{"compound": "Fd-3m LiZn(100) on F-43m InSb(100)", "method": "r2SCAN+rVV10", "shortest distance across [Å]": 2.63, "interface dipole [eV]": -0.91}
{"compound": "FeCo (110) (Pm-3m)/MoO3 (100) (Pnma)", "method": "r2SCAN+rVV10", "shortest distance across [Å]": 1.92, "interface dipole [eV]": -1.47}
{"compound": "InTe (100) (Fm-3m)/LiO (10-12) (P63/mmc)", "method": "r2SCAN+rVV10", "shortest distance across [Å]": 2.30, "interface dipole [eV]": 0.86}
{"compound": "Pm-3m CsPbBr3(100) on Fd-3m Si(100)", "method": "r2SCAN+rVV10", "shortest distance across [Å]": 2.33, "interface dipole [eV]": -0.510}
{"compound": "ZrAl3 (101) (I4/mmm)/BaTiO3 (11-20) (R3m)", "method": "r2SCAN+rVV10", "shortest distance across [Å]": 1.81, "interface dipole [eV]": 0.62}
{"compound": "Nb (111) (Im-3m)/KNO3 (11-20) (R3m)", "method": "r2SCAN+rVV10", "shortest distance across [Å]": 1.83, "interface dipole [eV]": 0.0157}
{"compound": "PrMg (100) (Pm-3m)/SiS2 (010) (Ibam)", "method": "r2SCAN+rVV10", "shortest distance across [Å]": 2.46, "interface dipole [eV]": -2.52}
{"compound": "LaRh2 (111) (Fd-3m)/Si2N2O (110) (Cmc21)", "method": "r2SCAN+rVV10", "shortest distance across [Å]": 2.31, "interface dipole [eV]": -1.96}
{"compound": "I-42d SiO2(110) on Fm-3m BaS(100)", "method": "r2SCAN+rVV10", "shortest distance across [Å]": 2.09}
{"compound": "Cu (110) (Fm-3m)/SrY2O4 (001) (Pnma)", "method": "r2SCAN+rVV10", "shortest distance across [Å]": 1.97, "interface dipole [eV]": 1.59}
{"compound": "Pa-3 PdSb2(100) on Fm-3m RbH(100), fit 2", "method": "r2SCAN+rVV10", "shortest distance across [Å]": 1.76, "interface dipole [eV]": 1.53}